Simulation summary

| crystal | space group | method | result |
|---|---|---|---|
| V4Fe5Al | P4/mmm | PET-OMat-S (machine-learned potential) | minimum optical phonon frequency ω_min at the Γ point (imaginary modes negative) 79.59 cm^-1 |
| PrPd3Be2 | C2/m, monoclinic | r2SCAN | compression modulus 119 GPa |